Task: estimate the r²SCAN result for hexagonal TiCrGe [P6̄2m, no. 189].
Answer: avg. Bader vol. (Ti) 11.2 Å^3, avg. Bader vol. (Cr) 13.4 Å^3 and avg. Bader vol. (Ge) 20.6 Å^3

Q: What does r²SCAN give for cubic MoCr₄Al [F4̄3m, no. 216]?
A: The avg. Bader vol. (Mo) is 17.0 Å^3, the avg. Bader vol. (Cr) is 12.5 Å^3 and the avg. Bader vol. (Al) is 8.9 Å^3.

Q: What does r²SCAN give for monoclinic Ba₅Sb₂O₉(O₂) [C2/c, no. 15]?
A: The avg. Bader vol. (Ba) is 23.3 Å^3, the avg. Bader vol. (Sb) is 9.1 Å^3 and the avg. Bader vol. (O) is 14.4 Å^3.

Q: What does r²SCAN give for tetragonal ScMg₂TiCu₄ [P4/mmm, no. 123]?
A: The avg. Bader vol. (Sc) is 11.6 Å^3, the avg. Bader vol. (Mg) is 5.7 Å^3, the avg. Bader vol. (Ti) is 11.3 Å^3 and the avg. Bader vol. (Cu) is 21.8 Å^3.

Q: What does r²SCAN give for VMoCr2 [F-43m]?
A: The avg. Bader vol. (V) is 11.1 Å^3, the avg. Bader vol. (Mo) is 17.9 Å^3 and the avg. Bader vol. (Cr) is 12.7 Å^3.

Task: estimate the r²SCAN result for orthorhombic Rb₂SeO₄ [Pnma, no. 62].
Answer: avg. Bader vol. (Rb) 25.8 Å^3, avg. Bader vol. (Se) 8.3 Å^3 and avg. Bader vol. (O) 18.2 Å^3

Q: What does r²SCAN give for cubic K₄NaHg₃F₁₂ [Im3̄m, no. 229]?
A: The avg. Bader vol. (K) is 22.1 Å^3, the avg. Bader vol. (Na) is 7.8 Å^3, the avg. Bader vol. (Hg) is 16.4 Å^3 and the avg. Bader vol. (F) is 17.1 Å^3.

Task: estimate the r²SCAN result for K3Ta2AsS11 [Cc].
Answer: avg. Bader vol. (K) 22.2 Å^3, avg. Bader vol. (Ta) 12.0 Å^3, avg. Bader vol. (As) 23.1 Å^3 and avg. Bader vol. (S) 29.0 Å^3

Q: What does r2SCAN+rVV10 give for triclinic C₂₆H₃₈CuN₄O₈ [P1, no. 1]?
A: The avg. Bader vol. (N) is 10.6 Å^3, the avg. Bader vol. (H) is 6.6 Å^3, the avg. Bader vol. (Cu) is 10.2 Å^3, the avg. Bader vol. (C) is 8.2 Å^3 and the avg. Bader vol. (O) is 16.6 Å^3.

Q: What does r²SCAN give for Zr4Cr4MnFe3 [Amm2]?
A: The avg. Bader vol. (Zr) is 15.3 Å^3, the avg. Bader vol. (Cr) is 15.7 Å^3, the avg. Bader vol. (Mn) is 15.5 Å^3 and the avg. Bader vol. (Fe) is 16.7 Å^3.

Task: estimate the r2SCAN+U result for trigonal Na₂BaMn(PO₄)₂ [P3̄m1, no. 164].
Answer: avg. Bader vol. (Na) 8.9 Å^3, avg. Bader vol. (Ba) 22.6 Å^3, avg. Bader vol. (Mn) 9.5 Å^3, avg. Bader vol. (P) 2.8 Å^3 and avg. Bader vol. (O) 15.4 Å^3

Q: What does r²SCAN give for monoclinic Zn₃Al₇ [C2/m, no. 12]?
A: The avg. Bader vol. (Zn) is 17.1 Å^3 and the avg. Bader vol. (Al) is 15.0 Å^3.

Q: What does r²SCAN give for orthorhombic SrUS₃ [Pnma, no. 62]?
A: The avg. Bader vol. (Sr) is 18.4 Å^3, the avg. Bader vol. (U) is 19.6 Å^3 and the avg. Bader vol. (S) is 28.1 Å^3.

Task: estimate the r²SCAN result for tetragonal SrCrCuAs₂ [I4̄m2, no. 119].
Answer: avg. Bader vol. (Sr) 19.7 Å^3, avg. Bader vol. (Cr) 12.9 Å^3, avg. Bader vol. (Cu) 14.4 Å^3 and avg. Bader vol. (As) 27.8 Å^3

Q: What does r²SCAN give for cubic LaNi₄In [F4̄3m, no. 216]?
A: The avg. Bader vol. (La) is 18.6 Å^3, the avg. Bader vol. (Ni) is 13.6 Å^3 and the avg. Bader vol. (In) is 17.9 Å^3.

Q: What does r²SCAN give for Gd2Fe12P7 [Pm]?
A: The avg. Bader vol. (Gd) is 15.2 Å^3, the avg. Bader vol. (Fe) is 10.8 Å^3 and the avg. Bader vol. (P) is 16.0 Å^3.